With MACE-MPA-0 (machine-learned potential), we obtain for Pb4CdSTe4 (space group R-3m) (+2% uniaxial strain along [1-100]) a mean atomic volume of 32.5 Å3/atom.
With r2SCAN+rVV10, we obtain for a random alloy of Hg0.886Zn0.114Te (space group F-43m) a mean atomic volume of 33.9 Å3/atom.